Simulation summary

| Formula | Space group | Case | Functional | Remark | Result |
|---|---|---|---|---|---|
| SrFeRuO6 | P312 | (11-22) surface, ending in O over 2 O | r2SCAN+U | - | tensile surface stress averaged over directions 0.6 N/m |
| monoclinic Cu2ZnIn2S5 (copper zinc indium sulfide) | Cm | vacancy on the Zn sublattice, in the growth environment that most promotes this defect | r2SCAN with HSE06 band edges | further charges may be stable | formation energy with Fermi level in mid gap 0.47 eV |
| orthorhombic BaAuSeF | Cmme | - | r2SCAN with spin–orbit coupling | - | undoped Seebeck coefficient with scattering by density of states (900 K) 293 μV/K |
| monoclinic CoV2O6 (cobalt(II) metavanadate) | C2/c | - | r2SCAN+U | - | electrons per atom (filled shells, Co 3d) 7.1; band centre from the valence band top (filled shells, Co 3d) -2.43 eV; electrons per atom (filled shells, V 3d) 2.9; band centre from the valence band top (filled shells, V 3d) -3.92 eV; electrons per atom (filled shells, O 2p) 4.8; band centre from the valence band top (filled shells, O 2p) -3.02 eV |
| monoclinic K2AuAt | P2_1/m | - | r2SCAN+rVV10 shifted to the HSE06 gap | - | calculated onset above band gap 0.14 eV; onset of direct absorption at 10 per μm 1.94 eV; efficiency of an ideal solar cell 0.5 μm thick by direct absorption 26.1 % |
| BaCaMgSb2 | Cmc21 | - | r2SCAN+rVV10 | - | electron mass (along a) 0.15 m_e; electron mass (along c) 0.66 m_e; electron mass (along b) 0.85 m_e |
| monoclinic ordered GeTe0.5S1.5 | C2 | +1% strain along the [010] axis, no transverse cell relaxation | PET-OMat-S+D3(BJ) (machine-learned potential) | - | energy relative to the unstrained cell 0.332 meV/atom; uniaxial stress, positive in tension 0.418 GPa |
| tetragonal Sr-Mg-Ag-Al compound SrMgAg2Al | I-4m2 | - | r²SCAN | - | unscreened plasma energy of free electrons 5.64 eV; least unscreened plasma energy over polarisations 4.47 eV; lowest plasmon 8.57 eV; plasmonic quality −ε1/ε2 at 633 nm 2.1; sunlight absorbed by an opaque piece 23 %; daylight through a 10 nm film 43 % |
| gamma-lithium nitridoborate | - | - | r2SCAN with spin–orbit coupling | - | valence spin splitting 0.00 meV; valence spin splitting coefficient α 0.00 eV Å; conduction spin splitting 0.00 meV; conduction spin splitting coefficient α 0.00 eV Å |
| tetragonal Mg-Rh-Sn compound MgRh2Sn2 | P4/mbm | - | r²SCAN | - | states at Fermi level with spin-orbit coupling 0.23 per eV per atom |
| orthorhombic Cs4H2BrF | Imma | - | r2SCAN with spin–orbit coupling | - | valence spin splitting 0.00 meV; valence spin splitting coefficient α 0.00 eV Å; conduction spin splitting 0.00 meV; conduction spin splitting coefficient α 0.00 eV Å |
| monoclinic RbHgMnCl5 (rubidium mercury manganese chloride) | C2/c | - | HSE06 | - | calculated least direct gap 3.03 eV; calculated band gap with spin-orbit coupling 3.01 eV |